First-principles data

When GdAlCl₆ (C2, #5) is calculated with r²SCAN+rVV10, the E_above_hull is 56 meV atom⁻¹, the cohesion energy is 4.21 eV atom⁻¹ and the ρ_calc is 3.14 g/cm3.
We ran r²SCAN+rVV10 on Cs4Cu6S5 (P31m) and found that its E_above_hull is 33 meV atom⁻¹, its cohesion energy is 3.63 eV atom⁻¹ and its ρ_calc is 3.87 g/cm3.
We ran r²SCAN+rVV10 on Cs4RhO4 (I4/m) and found that its E_above_hull is 8 meV atom⁻¹, its cohesion energy is 3.59 eV atom⁻¹ and its ρ_calc is 5.42 g/cm3.
When Sr₂PuBr₆ (C2/m, #12) is calculated with r²SCAN+rVV10, the E_above_hull is 69 meV atom⁻¹, the cohesion energy is 3.98 eV atom⁻¹, the ρ_calc is 4.62 g/cm3 and the E_form (SOC) is -2.110 eV atom⁻¹.
When CsLiSbCl6 (P312) is calculated with r²SCAN+rVV10, the E_above_hull is 94 meV atom⁻¹, the cohesion energy is 2.98 eV atom⁻¹, the ρ_calc is 2.73 g/cm3 and the E_form (SOC) is -1.521 eV atom⁻¹.
We ran r²SCAN+rVV10 on C₇H₄IN (P2₁/c, #14) and found that its E_above_hull is 377 meV atom⁻¹, its cohesion energy is 5.20 eV atom⁻¹, its ρ_calc is 2.23 g/cm3 and its E_form (SOC) is 0.148 eV atom⁻¹.
We ran r²SCAN+U on InVO(PO₄) (P1̄, #2) and found that its E_above_hull is 0.0 meV atom⁻¹ and its ρ_calc is 4.93 g/cm3.
When SrLa₂HfO₆ (R3, #146) is calculated with DFT (r2SCAN), the E_above_hull is 75 meV atom⁻¹, the cohesion energy is 6.90 eV atom⁻¹, the ρ_calc is 6.69 g/cm3 and the E_form (SOC) is -3.592 eV atom⁻¹.
We ran r²SCAN+rVV10 on KIn5Br6 (C2/m) and found that its E_above_hull is 65 meV atom⁻¹, its cohesion energy is 2.80 eV atom⁻¹ and its ρ_calc is 4.30 g/cm3.
We ran r²SCAN+U+rVV10 on GdCrI₆ (C2, #5) and found that its E_above_hull is 30 meV atom⁻¹, its ρ_calc is 5.17 g/cm3 and its E_form (SOC) is -1.035 eV atom⁻¹.
We ran DFT (r2SCAN) on LiBa₂B₅O₁₀ (P2₁/m, #11) and found that its E_above_hull is 0.0 meV atom⁻¹, its cohesion energy is 6.46 eV atom⁻¹ and its ρ_calc is 3.93 g/cm3.
We ran DFT (r2SCAN) on KIn(SeO₃)₂ (Pnma, #62) and found that its E_above_hull is 0.0 meV atom⁻¹, its cohesion energy is 3.92 eV atom⁻¹ and its ρ_calc is 4.36 g/cm3.
When BiHgOS (C2) is calculated with DFT (r2SCAN), the E_above_hull is 11 meV atom⁻¹, the cohesion energy is 2.84 eV atom⁻¹, the ρ_calc is 8.79 g/cm3 and the E_form (SOC) is -0.599 eV atom⁻¹.
When BaYAlTe₄ (P2₁/m, #11) is calculated with r²SCAN+rVV10, the E_above_hull is 90 meV atom⁻¹, the cohesion energy is 4.27 eV atom⁻¹, the ρ_calc is 5.29 g/cm3 and the E_form (SOC) is -1.356 eV atom⁻¹.
We ran r²SCAN+U on CeCoFe2O6 (Pnn2) and found that its E_above_hull is 190 meV atom⁻¹ and its ρ_calc is 5.62 g/cm3.
We ran DFT (r2SCAN) on BaYCuS₃ (Cmcm, #63) and found that its E_above_hull is 0.0 meV atom⁻¹, its cohesion energy is 5.14 eV atom⁻¹ and its ρ_calc is 4.61 g/cm3.
When C9H6N2S (P-1) is calculated with r²SCAN+rVV10, the E_above_hull is 321 meV atom⁻¹, the cohesion energy is 5.19 eV atom⁻¹ and the ρ_calc is 1.42 g/cm3.
We ran DFT (r2SCAN) on TlZnPdF₆ (Imma, #74) and found that its E_above_hull is 52 meV atom⁻¹, its cohesion energy is 3.40 eV atom⁻¹, its ρ_calc is 5.65 g/cm3 and its E_form (SOC) is -1.940 eV atom⁻¹.
When Zn₂SiO₅ (Imm2, #44) is calculated with DFT (r2SCAN), the E_above_hull is 116 meV atom⁻¹, the cohesion energy is 4.59 eV atom⁻¹ and the ρ_calc is 3.66 g/cm3.
When AcTiO₂N (P2₁, #4) is calculated with DFT (r2SCAN), the E_above_hull is 0.0 meV atom⁻¹, the cohesion energy is 6.72 eV atom⁻¹, the ρ_calc is 8.26 g/cm3 and the E_form (SOC) is -2.976 eV atom⁻¹.
We ran r²SCAN+U on Mg₃₀NiNbO₃₂ (P4/mmm, #123) and found that its E_above_hull is 74 meV atom⁻¹ and its ρ_calc is 3.84 g/cm3.
We ran r²SCAN+rVV10 on C14H16F2O2 (P-1) and found that its E_above_hull is 203 meV atom⁻¹, its cohesion energy is 4.79 eV atom⁻¹ and its ρ_calc is 1.44 g/cm3.
When Cu2HfTe2S (C2/m) is calculated with DFT (r2SCAN), the E_above_hull is 26 meV atom⁻¹, the cohesion energy is 4.33 eV atom⁻¹, the ρ_calc is 7.07 g/cm3 and the E_form (SOC) is -0.715 eV atom⁻¹.
When Bi₃NF₆ (Pbcm, #57) is calculated with DFT (r2SCAN), the E_above_hull is 66 meV atom⁻¹, the cohesion energy is 3.72 eV atom⁻¹, the ρ_calc is 8.15 g/cm3 and the E_form (SOC) is -1.882 eV atom⁻¹.